DFT results

ScRh3 on ZnO(000-1) by r²SCAN => energy per unit interface area -2.23 J m-2